Calculated properties

We ran r2SCAN+rVV10 on full-Heusler Cu$_2$MnSn and found that its largest site-resolved magnetic moment is 3.96 μ_B, its magnetization is 0.82 T, its abs(P(E$_F$)) is 21 % and its energy change from FM to the most stable non-FM ordering is 103 meV per magnetic atom. Measurements on Cu2MnSn (Fm-3m) find an ordered moment of 4.1 μB (Heusler, for Mn) and a saturation moment per atom of 1.03 μB (L21, spontaneous magnetisation at 4.2 or 5 K).
When H3 Mn2 O6 Os1 (P6$_3$cm, no. 185) is calculated with r2SCAN+rVV10, the volume per atom is 9.9 Å3/atom.
We ran DFT (r2SCAN) on Al1 Mo1 Ti1 W1 (F-43m, no. 216) and found that its calculated electronic band gap is 0.00 eV.
We ran DFT (r2SCAN) on Ni$_3$TeO$_6$ (nickel orthotellurate) (R-3, no. 148) and found that its compression modulus is 188 GPa.
When Lu1 S2 Ta1 (P-6m2, no. 187) is calculated with DFT (PBEsol), the heat of formation is -1.06 eV atom⁻¹.
When NaOH·3H$_2$O (Cm, no. 8) is calculated with DFT (r2SCAN), the heat of formation is -1.14 eV atom⁻¹.
We ran DFT (r2SCAN) on zircon-type lutetium orthophosphate (I4$_1$/amd, no. 141) and found that its cell parameter a is 6.798 Å, its c lattice constant is 5.965 Å, its density is 6.506 g/cm3, its average nearest-neighbor distance is 1.658 Å and its shortest interatomic distance is 1.538 Å. As measured, it has a = 6.798, c = 5.961 Å (zircon) and a density of 6.53 g/cm³.
When IrSn2 (Fm-3m) is calculated with DFT (r2SCAN) (remark: doubtful), the Fermi velocity averaged over the Fermi surface is 8.140 10⁵ m/s.